[r²SCAN+rVV10 shifted to the HSE06 gap] KSiSe3 [P-1]: computed absorption threshold measured from the band-gap energy = 0.16 eV, photon energy at which the direct absorption coefficient reaches 10 μm⁻¹ = 2.58 eV, α at 589 nm (direct transitions only) = 0.00 per μm, ideal solar cell efficiency η (thickness L = 0.5 μm, direct absorption) = 11.5 %
[r²SCAN+rVV10] TiS2/single-layer MoTe2 junction: work of adhesion W_adh for rigid separation = 0.315 J m-2, sheet-to-surface distance = 3.491 angstrom, WF of the contact = 5.943 eV, vacuum level shift on adding the 2D layer = -0.857 eV
[DFT (r2SCAN)] LiBeSb [P63mc], absolute temperature 600 K: median MFP of heat-carrying phonons = 16 nm, thermal-conductivity-weighted median phonon group velocity = 2.5 km/s, median phonon scattering time for heat-carrying modes = 6.6 ps
[DFT (r2SCAN)] EuSi2 on Si(001), with segregated Sc: interfacial energy per unit area (γ_int) = 0.88 J m-2